According to PBE, B$_3$As$_3$N$_8$ (Pm) has a unit-cell volume of 140.5 Å³ and a number of atoms in the cell of 14. At the HSE06 level, BaSrCa$_4$La$_2$Ni$_2$ (I4/mmm) shows a unit-cell volume of 746.4 Å³, a number of formula units Z of 2 and a volume per atom of 37.32 Å³. According to PBEsol, cubic perovskite CsCdF3 (Pm-3m) has a unit-cell volume of 89.12 Å³ and a number of atoms in the cell of 5. At the r²SCAN+D4 level, Rb$_2$Cd$_2$F$_4$BrCl (I4mm) shows a unit-cell volume of 467.7 Å³, a number of atoms in the cell of 20 and a volume per atom of 23.38 Å³. At the PET-OMat-S (machine-learned potential) level, Fe4Co3Ni (Pmmm) shows a unit-cell volume of 91.80 Å³ and a number of formula units Z of 1. At the r2SCAN level, Sc5Pt4Zn (P4/mmm) shows a unit-cell volume of 178.1 Å³, a number of formula units Z of 1 and a volume per atom of 17.81 Å³. According to PBEsol, CsRbRe$_2$N$_4$F$_4$ (C2) has a unit-cell volume of 427.7 Å³ and a number of formula units Z of 2. At the vdW-DF-cx level, PdCrS4 (P2/m) shows a unit-cell volume of 100.5 Å³ and a number of formula units Z of 1. At the r2SCAN level, RuCu$_3$Si$_3$ (P$\bar{1}$) shows a unit-cell volume (Z = 10) of 896.7 Å³ and a volume per atom of 12.81 Å³. At the SevenNet-0 (machine-learned potential) level, Cd$_6$TiO$_8$ (Fm$\bar{3}$m) shows a unit-cell volume (60 atoms) of 839.0 Å³ and a volume per atom of 13.98 Å³. At the r2SCAN level, BeWMoN4 (R3m) shows a unit-cell volume (hexagonal axes, Z = 3) of 191.9 Å³. At the r2SCAN level, In$_2$Zr$_5$N$_3$ (R$\bar{3}$m) shows a unit-cell volume (hexagonal axes) of 490.2 Å³ and a number of atoms in the cell of 30. At the PBEsol level, CaZn$_4$Te$_5$ (I$\bar{4}$m2) shows a unit-cell volume of 609.0 Å³ and a number of atoms in the cell of 20. At the LDA level, GeF4 (I-43m) shows a unit-cell volume (Z = 2) of 126.6 Å³ and a volume per atom of 12.66 Å³. At the PBE level, MnFe$_2$P (I$\bar{4}$) shows a unit-cell volume of 361.3 Å³ and a number of atoms in the cell of 32. According to PBE+D3(BJ), Sn$_5$CdO$_6$ (Pmm2) has a unit-cell volume of 205.3 Å³ and a number of formula units Z of 1. At the r²SCAN+SOC level, TaP (I41md) shows a unit-cell volume (8 atoms) of 126.1 Å³. According to PBE+U, CSiO$_4$ (F$\bar{4}$3m) has a unit-cell volume of 330.7 Å³ and a number of formula units Z of 4. At the r2SCAN level, Sc$_2$Ag$_4$In (R$\bar{3}$m) shows a unit-cell volume (hexagonal axes) of 404.2 Å³ and a number of formula units Z of 3. According to OFR2, RbNaMg2As2 (P4mm) has a unit-cell volume of 158.1 Å³ and a number of formula units Z of 1. According to rigid-ion Morse (force field), Sr$_2$ZrSnO$_6$ (Amm2) (remark: doubtful) has a unit-cell volume (Z = 2) of 279.1 Å³. At the r2SCAN level, LaCoSiN (P4/nmm) shows a unit-cell volume (8 atoms) of 120.3 Å³. According to PBEsol, ordered CuAl$_{0.5}$Ga$_{0.5}$Se$_2$ (I$\bar{4}$) has a unit-cell volume (16 atoms) of 342.0 Å³. According to PBE, PbFeO$_2$ (P4/mmm) has a unit-cell volume of 57.23 Å³, a number of formula units Z of 1 and a volume per atom of 14.31 Å³.